Computed values

Task: estimate the r²SCAN result for SnRbF<sub>3</sub> (P2<sub>1</sub>/c, #14).
Answer: formation energy from the elements -2.70 eV atom⁻¹

Task: estimate the r²SCAN result for ordered KGa<sub>0.5</sub>Al<sub>0.5</sub>F<sub>3</sub> (R-3, #148).
Answer: hole effective mass m<sub>h</sub>* in the (001) plane 5.6 m_0 and c-axis hole effective mass 7.4 m_0